Simulation summary

## Ga2NiMn (P4/mmm)
DFT-r2SCAN results
density: 8.13 g/cm³

## Mn4Y3CaSrNaK2O16 (P-1)
DFT-r2SCAN results
density: 4.71 g/cm³
energy above competing phases: 44 meV/atom
cohesive energy: 5.45 eV/atom